First-principles data

Calculations on Cd8Zn23PdTe32 [P-42m] with r2SCAN+rVV10 yield a density ρ of 5.77 g/cm3, an E$_{hull}$ (compound itself excluded from the hull) of 34 meV per atom, a cohesive energy of 2.58 eV atom⁻¹ and a density of states at the Fermi level of 0.00 per eV per atom. With GGA-PBEsol, we obtain for InAu$_5$Al [P4/mmm] a formation enthalpy of -0.22 eV atom⁻¹. With r²SCAN, we obtain for Y$_5$Au$_4$Ga [P4/mmm] a V/N of 23.0 Å3/atom. With r²SCAN, we obtain for NaLi$_2$Ba$_3$H$_9$ [P-3m1] (temp. 300 K) a phonon frequency below which 50% of the heat is carried for a grain size of 100 nm of 61 1/cm and a phonon frequency below which 90% of the heat is carried for a grain size of 100 nm of 116 1/cm.